Calculated properties

formula  symmetry  theory  magnetic moment per formula unit [μB]
Mg2ZnGa2  Fdd2, orthorhombic  DFT (PBEsol)  0.00
Mg(IO3)2  P3, trigonal  r²SCAN+rVV10  0.00